- Ta₄Mo₃ (space group R-3m, #166): r²SCAN+D3(BJ)+SOC volume of the conventional unit cell (hexagonal axes) 348.6 Å³, number of atoms in the cell 21
- brookite TiO₂: HSE06 unit cell volume (Z = 8) 254.6 Å³, volume per atom 10.61 Å³
- Mg₂AuAg (space group Fm-3m, #225): PBEsol cell volume 278.4 Å³, number of formula units Z 4
- AgRh (space group P4/mmm, #123): PET-OMat-S (machine-learned potential) volume of the unit cell 31.84 Å³, number of atoms in the cell 2